crystal; symmetry; method; average QTAIM charge of Li [e]; average QTAIM charge of Nb [e]; average QTAIM charge of O [e]
Li3Nb7O19; P63/m, no. 176; r2SCAN meta-GGA; 0.91; 2.93; -1.22